Simulation summary

We ran PBEsol on Zr2TiPtSi4 (Pm) and found that its isotropic shear modulus μ (Hill approximation) is 46.79 GPa, its isotropic Young's modulus in the Voigt–Reuss–Hill (VRH) scheme is 127.4 GPa, its Poisson's ratio (Voigt–Reuss–Hill average) is 0.361, its isotropic aggregate V_P is 5.526 km/s, its polycrystalline shear wave velocity is 2.575 km/s and its Debye temperature from elastic constants is 343.9 K.
When hexagonal PdSrP (P-6m2, #187) is calculated with MACE-MPA-0 (machine-learned potential), the isotropic shear modulus μ (Hill approximation) is 34.54 GPa, the isotropic Young's modulus in the Voigt–Reuss–Hill (VRH) scheme is 89.94 GPa, the c11 is 146.4 GPa, the c12 is 80.48 GPa, the c13 is 38.96 GPa and the c33 is 100.2 GPa.
We ran MACE-MPA-0 (machine-learned potential) on Na4SrCSe (P-6m2) (remark: doubtful: it relaxed to a cell whose proportions differ from the given one's by over 8%) and found that its isotropic shear modulus μ (Hill approximation) is 2.70 GPa, its isotropic Young's modulus in the Voigt–Reuss–Hill (VRH) scheme is 7.85 GPa, its c11 is 40.67 GPa, its c12 is 38.56 GPa, its c13 is 19.41 GPa and its c33 is 29.12 GPa.
We ran MACE-MPA-0 (machine-learned potential) on tetragonal AuRhMn2Sb2 (P-4m2, #115) and found that its isotropic shear modulus μ (Hill approximation) is 24.61 GPa, its isotropic Young's modulus in the Voigt–Reuss–Hill (VRH) scheme is 67.93 GPa, its c11 is 130.2 GPa, its c12 is 72.19 GPa, its c13 is 81.92 GPa and its c33 is 119.7 GPa.
We ran PET-MAD-S 1.6 (machine-learned potential) on Zn3NbAu4 (P4/mmm) and found that its isotropic shear modulus μ (Hill approximation) is 28.35 GPa, its isotropic Young's modulus in the Voigt–Reuss–Hill (VRH) scheme is 79.01 GPa, its c11 is 154.2 GPa, its c12 is 104.1 GPa, its c13 is 119.2 GPa and its c33 is 125.1 GPa.
We ran PBEsol on Rb2AsCl5 (I4mm) and found that its isotropic shear modulus μ (Hill approximation) is 6.88 GPa, its isotropic Young's modulus in the Voigt–Reuss–Hill (VRH) scheme is 17.32 GPa, its c11 is 20.43 GPa, its c12 is 6.37 GPa and its c13 is 8.49 GPa.
We ran PBEsol on rhombohedral HgCd3SeTe3 (R3m, #160) and found that its isotropic shear modulus μ (Hill approximation) is 14.10 GPa, its isotropic Young's modulus in the Voigt–Reuss–Hill (VRH) scheme is 38.16 GPa, its c11 is 66.52 GPa, its c12 is 33.96 GPa, its c13 is 29.64 GPa and its c33 is 69.79 GPa.
We ran PET-OMAD-S (machine-learned potential) on trigonal BiCaCsBr6 (P-31c, #163) and found that its isotropic shear modulus μ (Hill approximation) is 2.25 GPa, its isotropic Young's modulus in the Voigt–Reuss–Hill (VRH) scheme is 6.12 GPa, its largest normal-mode wavenumber at the simulation cell's Brillouin-zone center is 217.5 cm⁻¹, its energy relative to the ordered P312 structure is -0.055 meV per atom, its Poisson's ratio (Voigt–Reuss–Hill average) is 0.360 and its isotropic aggregate V_P is 1.645 km/s.
We ran MACE-MPA-0 (machine-learned potential) on Mn14RuCo (P4/mmm) and found that its isotropic shear modulus μ (Hill approximation) is 69.50 GPa, its isotropic Young's modulus in the Voigt–Reuss–Hill (VRH) scheme is 177.2 GPa, its c11 is 259.4 GPa, its c12 is 24.79 GPa, its c13 is 111.1 GPa and its c33 is 169.8 GPa.
We ran PET-OMAD-S (machine-learned potential) on rhombohedral BiInNa2I6 (R3, #146) and found that its isotropic shear modulus μ (Hill approximation) is 3.93 GPa, its isotropic Young's modulus in the Voigt–Reuss–Hill (VRH) scheme is 10.75 GPa, its c11 is 17.53 GPa, its c12 is 10.76 GPa, its c13 is 11.78 GPa and its c33 is 17.89 GPa.
When tetragonal ordered ZnS0.8Se0.2 (I-4, #82) is calculated with Stillinger-Weber (force field), the isotropic shear modulus μ (Hill approximation) is 28.45 GPa, the isotropic Young's modulus in the Voigt–Reuss–Hill (VRH) scheme is 76.15 GPa, the c11 is 114.6 GPa, the c12 is 61.82 GPa, the c13 is 61.91 GPa and the c33 is 107.5 GPa.
When cubic Co6NbTi (Fm-3m, #225) is calculated with PET-OMat-S (machine-learned potential), the isotropic shear modulus μ (Hill approximation) is 103.2 GPa, the isotropic Young's modulus in the Voigt–Reuss–Hill (VRH) scheme is 264.1 GPa, the c11 is 277.8 GPa, the c12 is 161.7 GPa, the c44 is 151.5 GPa and the Poisson's ratio (Voigt–Reuss–Hill average) is 0.280.